Simulation summary

corundum-type Mg4O9Ta2 (P-3c1, trigonal) by r2SCAN => optical dielectric constant calculated with r2SCAN 3.59